Simulation summary

PET-MAD-S 1.6 (machine-learned potential) predicts that Cu2ZnGeSTe3 in Amm2 has a unit cell volume (Z = 4) of 799.9 Å³ and a volume per atom of 25.00 Å³. DFT-r2SCAN predicts that BeRbSb in P4/nmm has a unit cell volume of 168.0 Å³, a number of formula units Z of 2 and a volume per atom of 28.00 Å³. rVV10 predicts that Al₅GaIn₂S₄Te₄ in Cm has a volume of the conventional unit cell of 892.5 Å³, a number of formula units Z of 2 and a volume per atom of 27.89 Å³. PET-OMat-S (machine-learned potential) gives Al₂Ga₂P₃Sb in R3m a volume of the unit cell (hexagonal axes) of 551.5 Å³, a number of atoms in the cell of 24 and a volume per atom of 22.98 Å³. vdW-DF3-opt2 gives CoIr₂V₃ in C2/m a conventional cell volume (12 atoms) of 155.4 Å³. r2SCAN+rVV10 gives In₆SSe₁₁Tl₆ in C2/m a cell volume V (Z = 4) of 2526 Å³ and a volume per atom of 26.31 Å³. DFT-r2SCAN gives H₄LuY₂ in P3̄m1 a unit cell volume of 101.8 Å³, a number of atoms in the cell of 7 and a volume per atom of 14.54 Å³. DFT-r2SCAN gives AuPdSn₂ in P3̄m1 a unit cell volume (Z = 1) of 85.24 Å³. DFT-HSE06 predicts that InGa2AlN2As2 in Pm has a conventional cell volume of 138.5 Å³ and a number of formula units Z of 1. DFT-PBEsol predicts that Bi₄CdGa₄Se in R3m has a unit cell volume (hexagonal axes) of 931.6 Å³ and a number of atoms in the cell of 30. DFT-PBEsol predicts that Cd₂Mg₂STe₃ in Cm has a volume of the unit cell (16 atoms) of 494.2 Å³. DFT-PBE gives Mg2Zn2TeSe3 in Fmm2 a cell volume V of 857.6 Å³, a number of atoms in the cell of 32 and a volume per atom of 26.80 Å³. PET-OMat-S (machine-learned potential) gives KRbS in F4̄3m a unit cell volume (12 atoms) of 450.4 Å³. rev-vdW-DF2 gives Pb₂SSe in P4mm a cell volume V of 115.3 Å³, a number of formula units Z of 1 and a volume per atom of 28.82 Å³. DFT-r2SCAN gives As₄CaGa₂Sr₂ in C2/m a cell volume V of 456.2 Å³ and a number of atoms in the cell of 18. DFT-HSE06 predicts that NTiZr in Cmmm has a volume of the conventional unit cell (12 atoms) of 167.7 Å³.